DFT results

| formula | space group | functional | result |
|---|---|---|---|
| tetragonal MgPd2Zn2 | P4/mbm, no. 127 | r2SCAN meta-GGA | ΔE_hull 85 meV atom⁻¹; atomization energy per atom 3.06 eV atom⁻¹; total DOS at the Fermi energy 0.32 per eV per atom; bare Sommerfeld coefficient 3.80 mJ/(mol K²); theoretical density 7.91 g/cc |
| hexagonal CePdGe | P63/mmc, no. 194 | r2SCAN meta-GGA | ΔE_hull 32 meV atom⁻¹; atomization energy per atom 4.94 eV atom⁻¹; total DOS at the Fermi energy 1.17 per eV per atom; bare Sommerfeld coefficient 8.28 mJ/(mol K²); theoretical density 8.12 g/cc |
| monoclinic Hf3Co4As4 | Pm, no. 6 | r2SCAN meta-GGA | ΔE_hull 78 meV atom⁻¹; atomization energy per atom 5.13 eV atom⁻¹; total DOS at the Fermi energy 0.35 per eV per atom; bare Sommerfeld coefficient 9.0 mJ/(mol K²); theoretical density 10.35 g/cc; E_form (SOC) -0.629 eV atom⁻¹ |
| orthorhombic Y2Mg3Fe2 | Cmmm, no. 65 | r2SCAN meta-GGA | ΔE_hull 113 meV atom⁻¹; atomization energy per atom 3.21 eV atom⁻¹; total DOS at the Fermi energy 0.58 per eV per atom; bare Sommerfeld coefficient 9.66 mJ/(mol K²); theoretical density 3.81 g/cc |
| monoclinic BaRuGa3 | Cm, no. 8 | r2SCAN meta-GGA | ΔE_hull 67 meV atom⁻¹; atomization energy per atom 3.83 eV atom⁻¹; total DOS at the Fermi energy 0.13 per eV per atom; bare Sommerfeld coefficient 1.50 mJ/(mol K²); theoretical density 6.63 g/cc |
| tetragonal Hf4TaFe5 | P4/mmm, no. 123 | r2SCAN meta-GGA | ΔE_hull 77 meV atom⁻¹; atomization energy per atom 5.79 eV atom⁻¹; total DOS at the Fermi energy 0.41 per eV per atom; bare Sommerfeld coefficient 9.6 mJ/(mol K²); theoretical density 12.82 g/cc; E_form (SOC) -0.129 eV atom⁻¹ |
| hexagonal Ir2B | P63/mmc, no. 194 | r2SCAN meta-GGA | ΔE_hull 47 meV atom⁻¹; atomization energy per atom 6.97 eV atom⁻¹; total DOS at the Fermi energy 0.60 per eV per atom; bare Sommerfeld coefficient 4.26 mJ/(mol K²); theoretical density 18.48 g/cc; E_form (SOC) -0.143 eV atom⁻¹ |
| Nb2RuTe4 | C2/m | r2SCAN meta-GGA | ΔE_hull 95 meV atom⁻¹; atomization energy per atom 4.43 eV atom⁻¹; total DOS at the Fermi energy 0.38 per eV per atom; bare Sommerfeld coefficient 6.30 mJ/(mol K²); theoretical density 8.18 g/cc; E_form (SOC) -0.389 eV atom⁻¹ |
| orthorhombic Sr2YS3 | Fddd, no. 70 | r²SCAN+rVV10 | ΔE_hull 35 meV atom⁻¹; atomization energy per atom 5.30 eV atom⁻¹; total DOS at the Fermi energy 0.29 per eV per atom; bare Sommerfeld coefficient 4.08 mJ/(mol K²); theoretical density 4.06 g/cc |
| MgZnAl14 | Amm2 | r2SCAN meta-GGA | ΔE_hull 64 meV atom⁻¹; atomization energy per atom 3.29 eV atom⁻¹; total DOS at the Fermi energy 0.36 per eV per atom; bare Sommerfeld coefficient 13.4 mJ/(mol K²); theoretical density 2.99 g/cc |
| orthorhombic Sc2Pd3Si5 | Ibam, no. 72 | r2SCAN meta-GGA | ΔE_hull 72 meV atom⁻¹; atomization energy per atom 5.04 eV atom⁻¹; total DOS at the Fermi energy 0.30 per eV per atom; bare Sommerfeld coefficient 7.0 mJ/(mol K²); theoretical density 5.69 g/cc |
| monoclinic Ca4PtAu | C2/c, no. 15 | r2SCAN meta-GGA | ΔE_hull 32 meV atom⁻¹; atomization energy per atom 3.62 eV atom⁻¹; total DOS at the Fermi energy 0.52 per eV per atom; bare Sommerfeld coefficient 7.32 mJ/(mol K²); theoretical density 5.27 g/cc; E_form (SOC) -0.700 eV atom⁻¹ |